Simulation summary

We ran r²SCAN on Ga$_{2}$Se$_{2}$S [I4$_{1}$md] and found that its cell volume V is 552.1 Å³ and its number of atoms in the cell is 20.
We ran r²SCAN on La$_{3}$Ir$_{2}$In$_{3}$ intermetallic [C2/m] and found that its cell volume V (Z = 2) is 422.2 Å³.
When PdPt$_{3}$ intermetallic [I4/mmm] is calculated with EAM (force field), the cell volume V is 119.2 Å³ and the number of atoms in the cell is 8.
When Al$_{2}$InNSb$_{2}$ [Cm] is calculated with PET-OMat-S (machine-learned potential), the cell volume V (Z = 2) is 283.9 Å³.
We ran PET-OMat-S (machine-learned potential) on the platinum palladium silicide PtPdSi$_{2}$ [Pmn2$_{1}$] and found that its cell volume V (8 atoms) is 121.7 Å³ and its volume per atom is 15.21 Å³.
When Cd2STe [P3m1] is calculated with PET-OMAD-S (machine-learned potential), the cell volume V is 117.0 Å³ and the number of atoms in the cell is 4.
When CaRhSn [P4/nmm] is calculated with r²SCAN, the cell volume V is 139.3 Å³ and the number of formula units Z is 2.
When WTiGe$_{2}$Si$_{2}$ [F222] is calculated with BEEF-vdW, the cell volume V is 355.4 Å³ and the number of atoms in the cell is 24.
We ran r²SCAN on Sc2ZrAs2 [P4/mbm] and found that its cell volume V (10 atoms) is 196.8 Å³ and its volume per atom is 19.68 Å³.
When gahnite (Al$_{2}$ZnO$_{4}$) is calculated with GGA-PBE, the cell volume V (Z = 8) is 546.8 Å³.
We ran EAM (force field) on FeAuNi$_{2}$ intermetallic [Pmma] and found that its cell volume V (Z = 2) is 101.1 Å³.
We ran r²SCAN-L on Hf$_{3}$Pd$_{2}$Al$_{3}$ intermetallic [P$\bar{6}$2m] and found that its cell volume V is 145.6 Å³ and its number of atoms in the cell is 8.
When the lanthanum zinc nitride La$_{3}$ZnN [P4/mmm] is calculated with HSE03, the cell volume V (Z = 1) is 124.1 Å³.
We ran GGA-PBEsol on PdAg [Pmma] and found that its cell volume V is 62.21 Å³ and its number of formula units Z is 2.
We ran DFT-LDA on In$_{3}$N$_{2}$Sb [I$\bar{4}$m2] and found that its cell volume V is 241.9 Å³ and its number of formula units Z is 2.
We ran r²SCAN on Sr$_{2}$Pt intermetallic [P$\bar{6}$2m] and found that its cell volume V is 278.0 Å³, its number of formula units Z is 3 and its volume per atom is 30.89 Å³.
When BAs [P63/mmc] is calculated with GFN1-xTB (tight binding) (remark: doubtful: it relaxed to a cell whose proportions differ from the given one's by over 8%), the cell volume V (Z = 2) is 46.05 Å³.
We ran DFT-LDA on the lead selenide Pb$_{2}$Se$_{3}$ [R$\bar{3}$m] and found that its cell volume V (hexagonal axes, 15 atoms) is 386.8 Å³.
We ran GGA-PBE on the cesium tin lead iodide Cs$_{4}$SnPb$_{3}$I$_{12}$ [I4/m] and found that its cell volume V is 2013 Å³ and its number of formula units Z is 2.
We ran GGA-PBEsol on ordered PbS$_{0.5}$Se$_{0.5}$ [P4/mmm] and found that its cell volume V is 108.4 Å³, its number of atoms in the cell is 4 and its volume per atom is 27.11 Å³.
We ran GGA-PBEsol on AlNa$_{5}$Se$_{2}$S$_{2}$ [P2$_{1}$] and found that its cell volume V is 469.6 Å³, its number of formula units Z is 2 and its volume per atom is 23.48 Å³.
When fcc Cu is calculated with r²SCAN+rVV10, the cell volume V (4 atoms) is 45.16 Å³.
We ran PET-OMAD-S (machine-learned potential) on the mercury tungsten oxide HgWO$_{4}$ [Cmcm] and found that its cell volume V (24 atoms) is 322.5 Å³.
When Pb$_{2}$Zn$_{2}$SSe$_{2}$Te [Amm2] is calculated with r²SCAN, the cell volume V is 481.5 Å³ and the number of formula units Z is 2.